Compound, Symmetry, Case, Functional, Surface electron affinity χ [eV]
I2Sn(001), C2/m, "I-terminated, with Sn beneath, from the bulk band edges", HSE06, 3.65